{"compound": "amorphous Al2O3", "system": "Ce on Al's site, mean over sites", "method": "HSE06 hybrid DFT", "remark": "this method missed its lab check; a learned potential made the glass", "ε_vert(+1→0) − E_VBM [eV]": 3.86, "energy separation from the vertical +1 → 0 level up to the conduction band edge [eV]": 1.61, "ε_vert(0→+1) − E_VBM [eV]": 1.11, "energy separation from the vertical 0 → +1 level up to the conduction band edge [eV]": 4.36}
{"compound": "AgPS3", "space_group": "C2/m", "method": "r2SCAN meta-GGA", "electric field gradient (EFG) V_zz at silver nuclei [×10²¹ V/m²]": 8.54, "EFG asymmetry (Ag)": 0.02, "electric field gradient (EFG) V_zz at phosphorus nuclei [×10²¹ V/m²]": -3.69, "EFG asymmetry (P)": 0.58}
{"compound": "R-3m MoB2(10-14) on F-43m ZnS(100)", "method": "r²SCAN+rVV10", "minimum interfacial distance [Å]": 1.81, "interfacial dipole energy [eV]": -1.73}
{"compound": "CsTlCuCl4", "space_group": "P2_1/m", "method": "HSE06 hybrid DFT", "theoretical minimum direct energy gap [eV]": 2.03, "theoretical band gap with SOC [eV]": 1.99}
{"compound": "ErGa6", "space_group": "P4/nbm", "method": "r2SCAN meta-GGA", "N(E_F) [per eV per atom]": 0.16}
{"compound": "Cs2Th2S5", "space_group": "Cmce", "method": "r²SCAN+rVV10", "electron effective mass m_n* (density of states) [m_e]": 1.0, "electron effective density of states (Nc) at room temperature [per cm³]": 2.5e+19, "energy separation to the next conduction band [eV]": 1.14, "valence-band hole effective mass [m_e]": 1.2, "density of states effective mass of holes [m_e]": 3.1, "effective valence band density of states (300 K) [per cm³]": 1.4e+20}
{"compound": "tetragonal Zr3Te(110) on cubic MnSe(100)", "method": "r²SCAN+rVV10", "minimum interfacial distance [Å]": 2.58, "interfacial dipole energy [eV]": 0.07}
{"compound": "WNi7", "space_group": "Fm-3m", "method": "MEAM (force field)", "min. optical phonon freq. at Γ (imag. as negative) [cm⁻¹]": 123.5}